Within HSE06, kesterite-type Cu2ZnGeSe4 is found to have a formation energy from the elements of -0.50 eV/atom.

Within PW91, Si3CGe2 in Imm2 (+2% uniaxial strain along [010]) is found to have a computed VBM–CBM gap of 0.00 eV.

Within PBE, cubic MoH in Fm-3m is found to have a mass density of 9.13 g/cm^3, a decomposition energy ΔEd (compound minus competing phases) of 42 meV atom⁻¹, an atomisation energy per atom of 4.25 eV/atom and a Fermi-level density of states of 0.51 per eV per atom.

Within r2SCAN+rVV10, Rb3TaSe4 in Pnma is found to have a magnetic moment of 0.00 μB/atom.

Within PBE, tetragonal LiMg6GaO8 in P4/mmm (ε_[110] = +2%, uniaxial) (remark: doubtful) is found to have a static relative permittivity of 19.6.

tetragonal Sr2Mn2OSe2F2 in I4/mmm was studied in r2SCAN, where its conduction-band density of states effective mass equals 2.60 mₑ, its electron effective mass in the lightest direction equals 0.85 mₑ, its CB to CB+1 separation ΔE at the CBM k-point equals 0.02 eV, its DOS effective mass md* for holes equals 5.19 mₑ, its hole effective mass in the lightest direction equals 1.27 mₑ and its VB1–VB2 splitting at the VBM equals 1.10 eV.

zinc-blende ZnO (under biaxial strain of +2% in the (001) plane, other dimensions fixed) was studied in PBEsol, where its reciprocal of the direction-averaged inverse hole effective mass equals 0.305 mₑ, its strain energy equals 6.895 meV atom⁻¹ and its mean in-plane stress (negative in compression) equals 5.682 GPa. In experiments on unstrained ZnO (P63mc), the hole mass is 0.59 m_e (overall value).

A neutral S vacancy defect (site 4 of 4) in orthorhombic NbMo3S8 in Pmm2 (24-atom supercell, referenced to the pure elements) was studied in PBE (remark: doubtful: it includes the strain energy of another functional's geometry), where its defect formation enthalpy ΔHf equals 2.85 eV.

Within r2SCAN, monoclinic NaCuMnSe2 in P21/m is found to have a computed Eg^dir of 1.04 eV.

Sc5Mg3Rh2Cd2 in F-43m was studied in r2SCAN, where its V/N equals 21.2 Å3/atom.

Within GFN1-xTB (tight binding), rock-salt TiC in Fm-3m (-0.8% biaxial strain in the (110) plane) is found to have a lowest optical phonon frequency at Γ (imaginary shown as negative) of 381.1 cm-1.

Within PBEsol, orthorhombic TaB in Cmcm is found to have an electron-phonon coupling strength λ of 0.238 and an electron mean free path at room temperature of 18.03 nm.

Within r2SCAN, triclinic La2Zr3O9 in P-1 is found to have a mass density of 6.14 g/cm^3 and an atomisation energy per atom of 7.37 eV/atom.

K2MnVO5 in Ima2 was studied in r2SCAN+U, where its magnetic moment equals 0.00 μB/atom.

Within r2SCAN+U, SrCr2O4 in P2/c is found to have a mass density of 4.82 g/cm^3 and a decomposition energy ΔEd (compound minus competing phases) of 19 meV atom⁻¹.

Within LAK, γ-TiAl is found to have a V/N of 16.4 Å3/atom.

Within r2SCAN+rVV10, Sr3PbTe4 in P4/mmm is found to have a V/N of 36.4 Å3/atom.

Within r2SCAN+rVV10, rhombohedral CaBe2(BO3)2 in R-3 is found to have a mass density of 2.52 g/cm^3, a decomposition energy ΔEd (compound minus competing phases) of 126 meV atom⁻¹ and an atomisation energy per atom of 6.48 eV/atom.

Within r2SCAN, hexagonal Ta3Ni3BeB2 in P-62m is found to have a formation energy from the elements of -0.55 eV/atom.

hexagonal Zr2HfC in P63/mmc was studied in WC, where its density of electronic states g(E) within roughly 0.2 eV on either side of the Fermi level equals 0.526 states/eV per atom.

Ar2LaInF6 in Fm-3m was studied in HSE06, where its V/N equals 17.7 Å3/atom.

Within PBE, tetragonal TaGa3 in I4/mmm is found to have a density of electronic states g(E) within roughly 0.2 eV on either side of the Fermi level of 0.215 states/eV per atom.

SrGaSiH in P3m1 (temperature: 600, doping: 20) was studied in r2SCAN, where its electron power factor ratio, most favorable axis to randomly oriented grains equals 1.30.

Within r2SCAN+rVV10, triclinic BaAl2SiTe6 in P1 is found to have a mass density of 4.88 g/cm^3, a decomposition energy ΔEd (compound minus competing phases) of 30 meV atom⁻¹ and an atomisation energy per atom of 3.69 eV/atom.

Within r2SCAN, cubic CoRh in Pm-3m is found to have a mass density of 10.38 g/cm^3, an atomisation energy per atom of 5.09 eV/atom and a Fermi-level density of states of 0.62 per eV per atom.

Within r2SCAN, BaIn4 in I4/mmm is found to have a formation energy from the elements of -0.51 eV/atom.

Within PBE+D3(BJ), ZnCSe3 in R-3c (remark: doubtful: the gap is so narrow that the bands may be crossed or inverted) is found to have a computed VBM–CBM gap of 0.04 eV.

hexagonal La3TaSb2As3 in P63/mcm was studied in r2SCAN, where its computed VBM–CBM gap equals 0.00 eV.

Within VASP (PBE, k-mesh), the neutral OV center in 3C-SiC with three Ge cap atoms under (+0.8, +0.8, 0)% strain is found to have an E_ZPL of 0.9675 eV.

A 2D form of 2H-WTe2 in P63/mmc (2 monolayers) was studied in r2SCAN+rVV10, where its computed lowest direct band-gap energy E_dir equals 1.051 eV.

Within r2SCAN+rVV10, hexagonal K2AgSb in P63/mmc is found to have a computed VBM–CBM gap of 0.16 eV.

Within PBEsol+DMFT at 600 K, paramagnetic, rhombohedral LiNi3Ga2O8 in R-3m (double counting: following, kelvin: 600) is found to have a DMFT gap in the paramagnetic phase of 0.0 eV and a largest instantaneous local magnetic moment along one axis from DMFT of 1.35 μB.